First-principles data

crystal & space group & theory & result \\
\hline
Y4SbSe2 & Cmcm, No. 63 & r2SCAN+rVV10 & ρλ along the worst axis 37.6 ×10⁻¹⁶ Ω m² \\
Ca2Pd5Zn4 & Fmmm & DFT (r2SCAN) & ρλ along the worst axis 24.6 ×10⁻¹⁶ Ω m² \\
NiPd3 & Pmm2 & DFT (r2SCAN) & ρλ along the worst axis 12.5 ×10⁻¹⁶ Ω m²; transport spin polarisation 17 % \\
FeMn2 & Cmcm, No. 63 & DFT (r2SCAN) & ρλ along the worst axis 48.0 ×10⁻¹⁶ Ω m² \\
La8RuRh2Ir & P2/m & DFT (r2SCAN) & ρλ along the worst axis 30.5 ×10⁻¹⁶ Ω m² \\
Sr2SnSi & Amm2 & DFT (r2SCAN) & ρλ along the worst axis 80.5 ×10⁻¹⁶ Ω m² \\
Ti4Nb2C3P3 & C2/c & DFT (r2SCAN) & ρλ along the worst axis 37.7 ×10⁻¹⁶ Ω m² \\
AuCa4Ge3 & Pmm2, No. 25 & DFT (r2SCAN) & ρλ along the worst axis 71.5 ×10⁻¹⁶ Ω m² \\
Sn2Au2Ca & P4/nmm, No. 129 & DFT (r2SCAN) & ρλ along the worst axis 18.1 ×10⁻¹⁶ Ω m² \\
ZnPdZr4 & I422, No. 97 & DFT (r2SCAN) & ρλ along the worst axis 17.3 ×10⁻¹⁶ Ω m² \\
Al10Ag2La & Fmmm, No. 69 & DFT (r2SCAN) & ρλ along the worst axis 17.7 ×10⁻¹⁶ Ω m² \\
Cu3CaSe3 & R-3, No. 148 & DFT (r2SCAN) & ρλ along the worst axis 43.0 ×10⁻¹⁶ Ω m² \\
Ba5Ca6 & Immm & DFT (r2SCAN) & ρλ along the worst axis 91.1 ×10⁻¹⁶ Ω m²; transport spin polarisation -17 % \\
LaCu6Zn6 & Immm & DFT (r2SCAN) & ρλ along the worst axis 15.6 ×10⁻¹⁶ Ω m² \\
FeMo3Ta4 & Pmmm, No. 47 & DFT (r2SCAN) & ρλ along the worst axis 23.7 ×10⁻¹⁶ Ω m² \\
Sn5Cu2La4 & C2/m, No. 12 & DFT (r2SCAN) & ρλ along the worst axis 113 ×10⁻¹⁶ Ω m² \\